Calculations on Al5 Na3 P6 (P31m) with r2SCAN+rVV10 yield a cell volume V of 284.9 Å³, a number of atoms in the cell of 14 and a volume per atom of 20.35 Å³. With r2SCAN, we obtain for Li3ReH8 (Cm) a cell volume V of 198.0 Å³ and a number of atoms in the cell of 24. With PBEsol, we obtain for Ca1 Pt3 Sc2 (P4/mmm) a cell volume V of 110.4 Å³ and a number of atoms in the cell of 6. Calculations on Al1 O5 Ru1 V1 (Cc) with r2SCAN+U yield a cell volume V of 307.8 Å³ and a number of atoms in the cell of 32. Calculations on LiTaO3 (P4/mbm) with MACE-MPA-0 (machine-learned potential) yield a cell volume V of 116.6 Å³ and a number of atoms in the cell of 10. With r2SCAN, we obtain for La2 Mn2 O7 (Cmc21) a cell volume V (Z = 4) of 520.1 Å³. With r2SCAN, we obtain for Ga6 Pd4 Sr1 (P-6m2) a cell volume V of 191.1 Å³ and a number of atoms in the cell of 11. With PBEsol, we obtain for Co3NiTe8 (R-3) a cell volume V (hexagonal axes) of 725.7 Å³, a number of formula units Z of 3 and a volume per atom of 20.16 Å³.